Computed values

With r2SCAN+rVV10, we obtain for CsAgTcBr₆ (P312) a volume of 37 Å^3/atom.
Calculations on α-ZrNI (Pmmn) with r2SCAN+rVV10 yield a volume of 24 Å^3/atom.